Q: What does the Boltzmann equation for a metal (r2SCAN, scaled by Ziman's formula, with PBEsol's spin-orbit correction) give for InZr4Te8 (R-3m)?
A: The ρph(77 K) from Ziman's formula (r2SCAN, with any SOC correction) is 27.79 μΩ-cm.

Q: What does DFT (r2SCAN) give for Rb6Si10O23 (Amm2)?
A: The effective hole mass parallel to a is 4.3 mₑ.

Task: estimate the r2SCAN+U shifted to the HSE06 gap result for Cs2KFeOF5 (I4mm).
Answer: real part of the refractive index at 589 nm with the electric field perpendicular to c 1.57 and refractive index along the c axis at 589 nm 1.77

Q: What does r2SCAN+U give for vanadium(II) phosphate (Cmce)?
A: The spin-spiral energy gain over the lowest collinear state is 4.9 meV per magnetic atom, the spin-spiral rotation angle per unit length is 273 ° per nm and the pitch length of the magnetic spiral is 13 Å.

Task: estimate the r2SCAN+rVV10 result for RbLiIrCl6 (P312).
Answer: site-resolved magnetic moment (Ir) 0.53 Bohr magnetons

Task: estimate the DFT (r2SCAN) result for hexagonal praseodymium(III) oxide.
Answer: dNN(Pr–O) 2.34 Å

Q: What does DFT (r2SCAN) give for YbRuB4 (Pbam)?
A: The electric field gradient Vzz at Ru is 4.00 ×10²¹ V/m², the Ru quadrupolar asymmetry parameter ηQ is 0.31, the Ru NQCC (absolute value) is 44.5 MHz and the highest zero-field quadrupole resonance frequency of the Ru nuclei is 13.1 MHz.

Q: What does DFT (r2SCAN) give for Ho2SiO5 (P21/c) (remark: 4f levels left out)?
A: The energy above hull (E_hull) is 11 meV/atom and the mass density is 7.41 g cm⁻³.

Q: What does DFT (r2SCAN) give for Zr4C2SbTe (P-6m2)?
A: The density of states at the Fermi energy is 0.38 per eV per atom.

Task: estimate the DFT (r2SCAN) result for YScPd14 (P4/mmm).
Answer: hyperbolic bandwidth 0.00 eV and average imaginary part of the interband relative permittivity (800–2500 nm) 45

Q: What does DFT (r2SCAN) give for Sr2Zn3Ga4Ge (P-4m2)?
A: The density of states at the Fermi energy is 0.32 per eV per atom.

Q: What does DFT (r2SCAN) give for K3LaTe2O9 (P63/mmc)?
A: The calculated E_gap is 3.62 eV.

Q: What does DFT (r2SCAN) give for Cu2HgSiSTeSe2 (Cm)?
A: The mass density is 6.097 g cm⁻³, the average nearest-neighbour interatomic distance is 2.333 Å, the unit-cell parameter a is 8.184 Å, the b is 8.171 Å, the c-axis length is 6.760 Å and the conventional-cell β is 125.8 degrees.

Task: estimate the vdW-DF2 result for LiZn2ScSe4 (I-42m).
Answer: enthalpy of formation -1.15 eV atom⁻¹

Q: What does r2SCAN+rVV10 give for rhombohedral Bi2Te2S(0001) on top of trigonal Ge2Sb2Te5(0001)?
A: The interface separation energy is 0.319 J/m^2 and the shortest distance across the interface is 3.91 Å.

Task: estimate the DFT (r2SCAN) result for a nanosheet of TiMo4S8Se2 (Cm) (1L) (remark: doubtful).
Answer: surface ionisation energy 5.90 eV